Compound	Symmetry	Case	Functional	Result
Sr2ZnBiP	P21/m	Al on Zn's site, in the growth that favours it most	r2SCAN+rVV10 with HSE06 band edges	formation energy at the VBM for charge state +1 0.57 eV; formation energy at the VBM for charge state 0 1.10 eV
K2TlAgF6	P21/c	-	r2SCAN	calculated min. direct gap 1.26 eV; calculated band-gap energy (incl. SOC) 1.21 eV